TbAuGe (space group P6₃mc), (0001)-oriented surface, Au-terminated, with Ge beneath by DFT (r2SCAN) → electron work function 5.03 eV
HfRh₆In₅ (space group Cmmm) by DFT (r2SCAN) → L* 75, a* (CIELAB colour) -1, colour coordinate b* -1, C*_ab 1
BaAu₆Sb₂ (space group P4/mmm) by DFT (r2SCAN) (remark: metallic, and in good metals electrons carry most of the heat) → bulk modulus divided by modulus of rigidity 8.34, P-wave velocity V_P 2.50 km/s, S-wave velocity V_S 0.80 km/s, Debye velocity 0.92 km/s, θ_Debye 95 K, κ_min 0.28 W/mK
RhTe₅ (space group Cmmm) by r2SCAN+rVV10 (remark: elastically unstable) → elastic constant C11 89.9 GPa, elastic constant C12 19.0 GPa, elastic constant C13 13.4 GPa, elastic constant C22 28.8 GPa, elastic constant C23 16.4 GPa, elastic constant C33 162 GPa
NaNiAsO₄ (space group R3̄) by r2SCAN+U (remark: without LO-TO splitting) → highest optical phonon frequency at Γ 951 cm^-1
MgCu6Zn6 (space group Immm) by DFT (r2SCAN) → Bader volume averaged over Mg sites 6.4 Å³, Bader volume averaged over Cu sites 13.5 Å³, Bader volume averaged over Zn sites 14.7 Å³
non-crystalline Zn₀.₇₉In₀.₁₃Mg₀.₀₈O₁.₀₆ by r2SCAN+rVV10 (remark: a learned potential made the glass; this method failed its lab check; its conductivities tend to be low) → κ_AF at room temperature 0.792 W/mK, thermal diffusivity (300 K) 0.293 mm²/s
Sb₂S₃ (space group C2/m), missing antimony atom (VSb), Wyckoff 4i, x = 0.25, y = 0, z = 0.68, growth conditions giving the defect its lowest formation energy by r2SCAN+rVV10 with HSE06 band edges (remark: further charges may be stable) → formation energy with the Fermi level at midgap 0.71 eV
La6AsP2S3 (space group C2/m) by r2SCAN+rVV10 → principal EFG component V_zz at the As site 1.20 ×10²¹ V/m², As-site field-gradient asymmetry parameter 0.05, unsigned quadrupole coupling constant (QCC) of As 8.99 MHz, highest nuclear quadrupole resonance frequency of arsenic 4.50 MHz, principal EFG component V_zz at the P site 0.49 ×10²¹ V/m², P-site field-gradient asymmetry parameter 0.03
SrZnCr(PO₄)₂ (space group P1̄) by r2SCAN+U → modulus of rigidity (G) 42.5 GPa, elastic modulus (E) 110 GPa, transverse contraction ratio 0.29, crystallographic density D_x 4.22 g/cm3, bulk modulus (K) 84.6 GPa, Ranganathan–Ostoja-Starzewski anisotropy index 0.98
Pt₂SnS₆ (space group C2/m), sulfur-on-tin antisite defect (SSn) by r2SCAN+rVV10 with HSE06 band edges (remark: further charges may be stable) → charge-state transition level (2+/+) referenced to the VBM 0.00 eV, charge-state transition level (2+/+) under the CBM 1.93 eV, charge-state transition level (+/0) referenced to the VBM 0.42 eV, charge-state transition level (+/0) under the CBM 1.51 eV
rhombohedral BiI3 (space group R-3), Bi vacancy by r2SCAN+rVV10 with HSE06 band edges → number of unpaired electrons per defect of charge +1 0.00, number of unpaired electrons per defect of charge 0 1, number of unpaired electrons per defect of charge -1 0.00, number of unpaired electrons per defect of charge -3 0.00
non-crystalline Ge₀.₁₄Sb₀.₂₄Te₀.₆₂ by r2SCAN with HSE06's shift (remark: a learned potential made the glass; this method failed a lab check: Tauc gap, between like materials) → calculated Tauc optical gap 0.598 eV
WRu₃ (space group P6₃/mmc) by DFT-PBEsol → lowest q = 0 optical phonon frequency ν_opt (minus sign if imaginary) 102.7 cm^-1
Cs₂U₂O₇ (space group C2/m), electrons by r2SCAN with spin–orbit coupling (remark: The undoped crystal's own electrons and holes change the coefficient by 10 μV/K or more up to 10¹⁸ per cm³ at 900 K, and the second set's often at heavier doping and lower temperature too. Those values hang on the gap, and on giving electrons and holes the same relaxation time. r2SCAN usually makes a gap too narrow. HSE06 gives these bands a gap of 2.96 eV) → thermoelectric power at 900 K and a carrier density of 1e+18 cm⁻³ -714 μV/K, thermoelectric power at 900 K and a carrier density of 1e+19 cm⁻³ -540 μV/K, thermoelectric power at 900 K and a carrier density of 1e+20 cm⁻³ -342 μV/K, thermoelectric power at 900 K and a carrier density of 1e+21 cm⁻³ -145 μV/K
KNaCeSe3 (space group P21/m) by r2SCAN+rVV10 → principal EFG component V_zz at the K site -1.43 ×10²¹ V/m², K-site field-gradient asymmetry parameter 0.39, unsigned quadrupole coupling constant (QCC) of K 2.08 MHz, highest nuclear quadrupole resonance frequency of potassium 1.07 MHz, principal EFG component V_zz at the Na site 0.135 ×10²¹ V/m², Na-site field-gradient asymmetry parameter 0.83